DFT results

- orthorhombic BaCaGa4O8 (barium calcium gallium oxide) (#44), Ga_Ca, growth conditions giving the lowest defect formation energy: r2SCAN with HSE06 band edges ΔEf(q = +1) with the Fermi energy at the VBM -1.43 eV, ΔEf(q = 0) with the Fermi energy at the VBM 2.67 eV, ΔEf(q = -1) with the Fermi energy at the VBM 6.52 eV
- orthorhombic SrCa3Se4 (strontium calcium selenide) (#65), T = 300 K: r2SCAN+rVV10 third-order force as a percentage of the second-order force for classical thermal displacements 18, % of heat-carrying phonon scattering from 4ph processes 10, percent of lattice heat conduction due to interband phonon tunneling 2
- orthorhombic MnCH3PO3·H2O (#62): r2SCAN+rVV10, by a search for non-collinear orders net magnetic moment (non-collinear calculation) 0.00 μB per formula unit
- rhombohedral Na7PaS6 (sodium protactinium sulfide) (#146): r2SCAN shifted to the HSE06 gap zero-frequency electronic refractive index 1.98, optical permittivity ε_opt 3.90, optical constant n at 589 nm 2.07, long-wavelength Δn 0.022, birefringence at 589 nm 0.026, Abbe number (νd) 14
- monoclinic La2RhTe (lanthanum rhodium telluride) (#11): r2SCAN+rVV10 ⟨ε2^inter⟩ (800–2500 nm) 9.5
- rhombohedral CoRh3O8 (cobalt rhodium oxide) (#166): HSE06 magnetization M 0.33 μB per atom
- monoclinic C10H6Cl2N2O2 (#14): r2SCAN+rVV10 conduction-band density-of-states effective mass 2.6 m_0, conduction-band effective DOS at 300 K 1.1e+20 per cm³, energy distance from the lowest conduction band to the next 0.00 eV, hole eff. mass 3.0 m_0, hole DOS effective mass 5.3 m_0, 300 K effective density of valence-band states NV 3.1e+20 per cm³
- amorphous Co59B26Ta8P7: r2SCAN (remark: a learned potential made the glass) gravimetric density 9.094 g cm⁻³, formation energy per atom (E_form) -0.121 eV/atom
- tetragonal La5GaTe4 (lanthanum gallium telluride) (#87): r2SCAN+rVV10 La 5d PDOS at EF (states/eV/La atom) 0.60, La 4f PDOS at EF (states/eV/La atom) 0.11, Ga 4s PDOS at EF (states/eV/Ga atom) 0.004, Ga 4p PDOS at EF (states/eV/Ga atom) 0.35, Te 5s PDOS at EF (states/eV/Te atom) 0.003, Te 5p PDOS at EF (states/eV/Te atom) 0.059
- orthorhombic GaSF (#58): r2SCAN+rVV10 average Ga Bader charge 1.55 e, average S Bader charge -0.80 e, average F Bader charge -0.75 e
- orthorhombic Sc3TaO7 (scandium tantalum oxide) (#63): r2SCAN (remark: has imaginary modes; without LO-TO splitting) highest Γ-point phonon frequency 937 cm⁻¹
- In0.75Mo0.25P (#216), random substitutional alloy: r2SCAN+rVV10 mean magnitude of ms(Mo) inside atomic spheres 1.17 μB
- Sr(111) on a Ti2N(101) substrate: r2SCAN+rVV10 work of separation 1.59 J/m², adhesion work (no more than twice the surface energy of the metal) 0.859 J/m², Young's contact angle 0 °, film–substrate separation 2.28 Å
- diamond cubic Si (#227), Vac_Si-Bi_Si complex: HSE06 (remark: shallow levels aren't counted) highest stable charge state 1 e, lowest stable charge state -1 e
- monoclinic Ru2Rh2Co3 intermetallic (#8): r2SCAN magnetization M 0.95 μB per atom
- orthorhombic C6H6CuN5 (#59): r2SCAN+rVV10 conduction-band density-of-states effective mass 3.4 m_0, conduction-band effective DOS at 300 K 1.6e+20 per cm³, energy distance from the lowest conduction band to the next 0.10 eV, hole eff. mass 4.1 m_0, hole DOS effective mass 6.8 m_0, 300 K effective density of valence-band states NV 4.4e+20 per cm³